Calculated properties

TaV5C4 (space group C2/m) was studied in r²SCAN, where its unit cell volume (20 atoms) equals 216.2 Å³. Within r²SCAN, CaLa2Pd9 (space group P4/mmm) is found to have a unit cell volume of 217.0 Å³ and a number of atoms in the cell of 12. Within r2SCAN+SOC, Na2AlGaSe4 (space group I-42m) is found to have a unit cell volume of 370.2 Å³ and a number of formula units Z of 2. Within r²SCAN, Sr4PbCeO8 (space group P2/m) is found to have a unit cell volume (Z = 1) of 224.4 Å³. Y4SbAsS3 (space group P-6m2) was studied in optB88-vdW, where its unit cell volume equals 236.9 Å³ and its number of formula units Z equals 1. Within r²SCAN, NaBa4Be2Zr2B6O18ICl2 (space group P42nm) is found to have a unit cell volume (Z = 2) of 1067 Å³. H8N2ClF (space group F-43m) was studied in GGA-PBEsol, where its unit cell volume equals 362.5 Å³, its number of atoms in the cell equals 48 and its volume per atom equals 7.552 Å³. ScAlO3 (space group Cm) was studied in MACE-MPA-0 (machine-learned potential), where its unit cell volume (Z = 4) equals 228.5 Å³. Within GGA-PBE, CaPt2Ga2 (space group I4/mmm) is found to have a unit cell volume (10 atoms) of 195.7 Å³. Within rSCAN, D019 Ti3In (space group P63/mmc) is found to have a unit cell volume of 143.4 Å³ and a number of atoms in the cell of 8. LiIrAl2 (space group Fm-3m) was studied in GGA-PBE, where its unit cell volume equals 222.5 Å³, its number of atoms in the cell equals 16 and its volume per atom equals 13.90 Å³. Zr4Al3C6 (space group R3m) was studied in GGA-PBE, where its unit cell volume (hexagonal axes, Z = 3) equals 485.2 Å³. CsMgPdF5 (space group Pnma) was studied in r2SCAN+rVV10, where its unit cell volume equals 502.1 Å³ and its number of atoms in the cell equals 32. Within PBE+D3, Cd2Hg2ZnS5 (space group Imm2) is found to have a unit cell volume of 483.7 Å³, a number of formula units Z of 2 and a volume per atom of 24.18 Å³. Within LDA, Cd4SSeTe2 (space group Pm) is found to have a unit cell volume of 233.6 Å³ and a number of atoms in the cell of 8. Within r2SCAN+SOC, Mo3CuAl4 (space group P4/mmm) is found to have a unit cell volume (8 atoms) of 116.7 Å³. Within r²SCAN, AlB2-type VB2 is found to have a unit cell volume (Z = 1) of 23.25 Å³. Within r²SCAN, MnGa3 (space group Pnma) is found to have a unit cell volume of 253.6 Å³, a number of atoms in the cell of 16 and a volume per atom of 15.85 Å³. Within r²SCAN, ThNi2Si (space group Cmcm) is found to have a unit cell volume (16 atoms) of 265.0 Å³. Within HSE06, PtGe2 (space group Pnnm) is found to have a unit cell volume (6 atoms) of 105.1 Å³. Within r²SCAN, Mg2ZnWN4 (space group Pmn2_1) is found to have a unit cell volume of 202.1 Å³, a number of formula units Z of 2 and a volume per atom of 12.63 Å³. Within r2SCAN+U, Fe3F8 (space group C2/m) is found to have a unit cell volume (Z = 2) of 279.8 Å³. AgAu4Sn (space group F-43m) was studied in r2SCAN+rVV10, where its unit cell volume (Z = 4) equals 465.7 Å³ and its volume per atom equals 19.40 Å³. Within r2SCAN+D3(BJ), AsSbOS2 (space group P4/nmm) is found to have a unit cell volume (Z = 2) of 186.4 Å³.